Calculated properties

DyCu₂Sn₂ in I4/mmm; GGA-PBEsol; cell volume V: 201.9 Å³; number of formula units Z: 2; volume per atom: 20.19 Å³